{"compound": "Sc₄InGeC₂", "space_group": "P-6m2, No. 187", "method": "r²SCAN", "electric field gradient V_zz at In [×10²¹ V/m²]": -31.6, "asymmetry parameter of the electric field gradient at In": 0.00, "abs(C_Q) for In [MHz]": 591, "highest nuclear quadrupole resonance frequency of indium [MHz]": 98.4, "electric field gradient V_zz at Ge [×10²¹ V/m²]": -27.0, "asymmetry parameter of the electric field gradient at Ge": 0.00}
{"compound": "VWRhPt", "space_group": "Pmmm", "method": "r²SCAN", "electric field gradient V_zz at V [×10²¹ V/m²]": 2.94, "asymmetry parameter of the electric field gradient at V": 0.09, "abs(C_Q) for V [MHz]": 3.69, "highest nuclear quadrupole resonance frequency of vanadium [MHz]": 0.791}
{"compound": "NbPd₂Cu", "space_group": "I4/mmm, No. 139", "method": "r²SCAN", "electric field gradient V_zz at Nb [×10²¹ V/m²]": 2.81, "asymmetry parameter of the electric field gradient at Nb": 0.00, "abs(C_Q) for Nb [MHz]": 21.7, "highest nuclear quadrupole resonance frequency of niobium [MHz]": 3.62, "electric field gradient V_zz at Pd [×10²¹ V/m²]": -1.16, "asymmetry parameter of the electric field gradient at Pd": 0.00}
{"compound": "AgIn₅Te₈", "space_group": "F-43m, No. 216", "method": "r²SCAN+rVV10", "electric field gradient V_zz at Ag [×10²¹ V/m²]": 0.00}
{"compound": "Sr₂CuO₂Cl", "space_group": "R-3m, No. 166", "method": "r²SCAN", "electric field gradient V_zz at Cl [×10²¹ V/m²]": 0.67, "asymmetry parameter of the electric field gradient at Cl": 0.00, "abs(C_Q) for Cl [MHz]": 1.33, "highest nuclear quadrupole resonance frequency of chlorine [MHz]": 0.663}
{"compound": "RbInThBr6", "space_group": "P-31c", "method": "r²SCAN+rVV10", "electric field gradient V_zz at Br [×10²¹ V/m²]": -6.60, "asymmetry parameter of the electric field gradient at Br": 0.73, "abs(C_Q) for Br [MHz]": 49.3, "highest nuclear quadrupole resonance frequency of bromine [MHz]": 26.8}
{"compound": "TiVB", "space_group": "Cmcm, No. 63", "method": "r²SCAN", "electric field gradient V_zz at Ti [×10²¹ V/m²]": 0.91, "asymmetry parameter of the electric field gradient at Ti": 0.94, "abs(C_Q) for Ti [MHz]": 5.43, "highest nuclear quadrupole resonance frequency of titanium [MHz]": 1.05, "electric field gradient V_zz at V [×10²¹ V/m²]": -0.95, "asymmetry parameter of the electric field gradient at V": 0.93}
{"compound": "Na₂HgPdF₈", "space_group": "P2/m, No. 10", "method": "r²SCAN", "electric field gradient V_zz at Na [×10²¹ V/m²]": -0.53, "asymmetry parameter of the electric field gradient at Na": 0.20, "abs(C_Q) for Na [MHz]": 1.33, "highest nuclear quadrupole resonance frequency of sodium [MHz]": 0.668}
{"compound": "La₂Ru₃PtGe₄", "space_group": "P-4m2, No. 115", "method": "r²SCAN", "electric field gradient V_zz at La [×10²¹ V/m²]": -11.4, "asymmetry parameter of the electric field gradient at La": 0.04, "abs(C_Q) for La [MHz]": 56.9, "highest nuclear quadrupole resonance frequency of lanthanum [MHz]": 12.2}
{"compound": "Ba₂Ir₃SbO₁₂", "space_group": "C2, No. 5", "method": "r²SCAN", "electric field gradient V_zz at Ba [×10²¹ V/m²]": 2.56, "asymmetry parameter of the electric field gradient at Ba": 0.77, "abs(C_Q) for Ba [MHz]": 14.6, "highest nuclear quadrupole resonance frequency of barium [MHz]": 7.98, "electric field gradient V_zz at Sb [×10²¹ V/m²]": 4.63, "asymmetry parameter of the electric field gradient at Sb": 0.21}
{"compound": "Cs₂TiI₅Br", "space_group": "I4mm, No. 107", "method": "r²SCAN+rVV10", "electric field gradient V_zz at Cs [×10²¹ V/m²]": 1.20, "asymmetry parameter of the electric field gradient at Cs": 0.13, "abs(C_Q) for Cs [MHz]": 0.100, "highest nuclear quadrupole resonance frequency of cesium [MHz]": 0.021, "electric field gradient V_zz at Ti [×10²¹ V/m²]": -1.16, "asymmetry parameter of the electric field gradient at Ti": 0.00}
{"compound": "Sc4PtAgAu2", "space_group": "R-3m", "method": "r²SCAN", "electric field gradient V_zz at Ag [×10²¹ V/m²]": -2.74, "asymmetry parameter of the electric field gradient at Ag": 0.00}